Ca2CuAuP2 in P-6m2 by r2SCAN → field gradient Vzz (Ca) -0.28 ×10²¹ V/m², field gradient's asymmetry (Ca) 0.00, quadrupole coupling size (Ca) 0.273 MHz, highest NQR line (Ca) 0.058 MHz, field gradient Vzz (Cu) 9.35 ×10²¹ V/m², field gradient's asymmetry (Cu) 0.00
Pt₃RhB₂ in Pm by r2SCAN → field gradient Vzz (Rh) 2.71 ×10²¹ V/m², field gradient's asymmetry (Rh) 0.47